DFT results

cubic gallium mononitride by r2SCAN => unit-cell volume (Z = 4) 91.00 Å³, volume per atom 11.37 Å³
FeNiPdPt (space group P2/m) by r2SCAN => unit-cell volume (Z = 1) 54.01 Å³
PdZr$_{2}$ (space group Fmmm) by PET-OMat-S (machine-learned potential) => unit-cell volume 241.6 Å³, number of atoms in the cell 12
Ba2AuP (space group Fm-3m) by r2SCAN => unit-cell volume (Z = 4) 488.7 Å³
BeMnSe$_{2}$ (space group I-42d) by PBEsol (remark: not the ground state) => unit-cell volume 326.7 Å³, number of atoms in the cell 16
beta-copper monochloride by SevenNet-l3i5 (machine-learned potential) => unit-cell volume (Z = 2) 78.74 Å³
Cd$_{2}$Hg$_{3}$S$_{5}$ (space group R3m) by Stillinger-Weber (force field) => unit-cell volume (hexagonal axes) 750.4 Å³, number of formula units Z 3, volume per atom 25.01 Å³
AuSn$_{2}$ (space group Fm-3m) by r2SCAN => unit-cell volume 303.8 Å³, number of formula units Z 4
MgCdZn2Te3S (space group Cm) by r2SCAN => unit-cell volume 459.3 Å³, number of atoms in the cell 16, volume per atom 28.70 Å³
Cu2ReCl6 (space group P21/c) by r²SCAN+rVV10 => unit-cell volume 399.4 Å³, number of atoms in the cell 18
Li$_{8}$Sb$_{2}$Se (space group I4/mmm) by r²SCAN+rVV10 => unit-cell volume (22 atoms) 386.8 Å³
Al$_{3}$B$_{8}$Ga$_{3}$O$_{24}$Y$_{2}$ (space group P1) by r2SCAN => unit-cell volume 371.6 Å³, number of formula units Z 1
HfS$_{8}$Sn$_{2}$Zr (space group C2/m) by r2SCAN => unit-cell volume 568.5 Å³, number of formula units Z 2, volume per atom 23.69 Å³
WS2 (space group R-3m) by r²SCAN+rVV10 => unit-cell volume (hexagonal axes, 9 atoms) 162.3 Å³, volume per atom 18.04 Å³
HScY$_{3}$ (space group Pm-3m) by r²SCAN+rVV10 => unit-cell volume (Z = 1) 120.2 Å³
T-lanthanum copper oxide (space group I4/mmm) by PBEsol => unit-cell volume (Z = 2) 184.4 Å³
NaLiZnTe2 (space group P3m1) by PBEsol => unit-cell volume 127.7 Å³, number of atoms in the cell 5, volume per atom 25.53 Å³
rutile-type ZrO2 (space group P42/mnm) by PBEsol => unit-cell volume 76.40 Å³, number of formula units Z 2
V6Fe5Co (space group Immm) by r2SCAN => unit-cell volume 298.6 Å³, number of atoms in the cell 24
H$_{2}$MoTa$_{2}$ (space group Imm2) by r2SCAN => unit-cell volume (Z = 2) 113.1 Å³
Ni$_{2}$Si$_{3}$Zr (space group I4/mmm) by PBEsol => unit-cell volume 330.9 Å³, number of formula units Z 4, volume per atom 13.79 Å³
As$_{5}$Ga$_{4}$In$_{2}$P (space group Pmm2) by SevenNet-l3i5+D3(BJ) (machine-learned potential) => unit-cell volume 289.9 Å³, number of atoms in the cell 12
NiPt$_{7}$Sn (space group Imm2) by MACE-MPA-0 (machine-learned potential) => unit-cell volume 281.8 Å³, number of formula units Z 2
CuSc2Ti6N7 (space group P4332) by r2SCAN => unit-cell volume (64 atoms) 673.9 Å³
Br$_{4}$Ca$_{3}$Cl$_{4}$Sr (space group Cm) by SevenNet-l3i5 (machine-learned potential) => unit-cell volume 735.3 Å³, number of formula units Z 2
ordered In$_{0.5}$Ga$_{0.5}$As (space group Aem2) by SCAN => unit-cell volume (32 atoms) 810.4 Å³
Ga$_{2}$Ge$_{2}$Te$_{5}$ (space group P-3m1) by LDA => unit-cell volume (9 atoms) 226.3 Å³
BaFeGeO6 (space group P312) by r2SCAN => unit-cell volume (9 atoms) 123.1 Å³
Al$_{3}$Mg$_{2}$Ni (space group P6$_{3}$/mmc) by PET-OMat-S (machine-learned potential) => unit-cell volume (Z = 2) 197.1 Å³, volume per atom 16.42 Å³
Hf$_{5}$Se$_{4}$ (space group I4/m) by vdW-DF2 => unit-cell volume (18 atoms) 413.0 Å³
Rb$_{2}$SnCl$_{6}$ (rubidium hexachlorostannate(IV)) (space group P4/mnc) by PBE => unit-cell volume (18 atoms) 567.6 Å³
1T-niobium(IV) telluride (space group P-3m1) by PBE+D3(BJ) => unit-cell volume (Z = 1) 75.14 Å³